{"formula": "Ga3ScO6", "sg": "R3", "xc": "MACE-MPA-0 (machine-learned potential)", "conventional cell volume (hexagonal axes) [Å³]": 314.4, "number of atoms in the cell": 30}
{"formula": "FeNiO2 (iron nickel oxide)", "sg": "Imma, no. 74", "xc": "PET-OMat-S (machine-learned potential)", "conventional cell volume (Z = 8) [Å³]": 320.6, "volume per atom [Å³]": 10.02}
{"formula": "Cu4HfSnO8 (copper hafnium tin oxide)", "sg": "P2/m, no. 10", "xc": "SevenNet-l3i5 (machine-learned potential)", "conventional cell volume [Å³]": 166.1, "number of atoms in the cell": 14}
{"formula": "Mg4ScAg", "sg": "P4/mmm", "xc": "PET-MAD-S 1.6 (machine-learned potential)", "conventional cell volume [Å³]": 127.5, "number of atoms in the cell": 6}
{"formula": "SiO2", "sg": "P6422", "xc": "DFT (PBEsol)", "conventional cell volume [Å³]": 124.7, "number of formula units Z": 3, "volume per atom [Å³]": 13.86}
{"formula": "intermetallic Ru4Ir3RhCo2", "sg": "C2, no. 5", "xc": "DFT (PBEsol)", "conventional cell volume (20 atoms) [Å³]": 259.6}
{"formula": "Ba5Nb2O9 (barium niobium oxide)", "sg": "P63/mmc, no. 194", "xc": "HSE06 hybrid DFT", "conventional cell volume (Z = 2) [Å³]": 586.9}
{"formula": "GaAl2As3 (gallium aluminum arsenide)", "sg": "P3m1, no. 156", "xc": "DFT (PBE)", "conventional cell volume [Å³]": 141.7, "number of atoms in the cell": 6}
{"formula": "intermetallic AgTaW2", "sg": "Cmm2, no. 35", "xc": "DFT (PBEsol)", "conventional cell volume [Å³]": 130.8, "number of formula units Z": 2}
{"formula": "MgCdSe2 (magnesium cadmium selenide)", "sg": "P-4m2, no. 115", "xc": "r2SCAN meta-GGA", "conventional cell volume [Å³]": 110.0, "number of formula units Z": 1, "volume per atom [Å³]": 27.49}
{"formula": "Cd4Zn3S6Se", "sg": "R3m, no. 160", "xc": "DFT-LDA", "conventional cell volume (hexagonal axes) [Å³]": 934.6, "number of formula units Z": 3, "volume per atom [Å³]": 22.25}
{"formula": "HfTi4Se5Te5", "sg": "P3m1, no. 156", "xc": "r2SCAN+rVV10", "conventional cell volume [Å³]": 382.5, "number of atoms in the cell": 15, "volume per atom [Å³]": 25.50}